First-principles data

HfTi5C4 (#12) by r²SCAN -> energy above hull (E_hull) 94 meV per atom, cohesion energy 6.84 eV atom⁻¹, DOS at the Fermi level 0.57 per eV per atom, unenhanced Sommerfeld coefficient γ 13.4 mJ/(mol K²), crystallographic density D_x 6.10 g/cm3, DFT+SOC formation energy -0.814 eV atom⁻¹